compound & space group & method & result \\
\hline
Y₃IrCu₂Al₃ & P-62m, No. 189 & r²SCAN & shear modulus 34.7 GPa; Young's modulus (Y) 92.6 GPa; Poisson's ratio σ 0.33; calculated density 6.38 g/cm3; bulk modulus 93.3 GPa; Ranganathan–Ostoja-Starzewski anisotropy index 0.43 \\
RaSr₂₃Zr₄O₃₂ & Cmmm, No. 65 & r²SCAN & shear modulus 57 GPa; Young's modulus (Y) 141 GPa \\
Cs₄NiPdSbP₃ & Imm2, No. 44 & r²SCAN & shear modulus 9 GPa; Young's modulus (Y) 22 GPa \\
Ca2Au2InAl3 & Cm & r²SCAN & shear modulus 44.3 GPa; Young's modulus (Y) 110 GPa; Poisson's ratio σ 0.24; calculated density 6.67 g/cm3; bulk modulus 70.0 GPa; Ranganathan–Ostoja-Starzewski anisotropy index 0.56 \\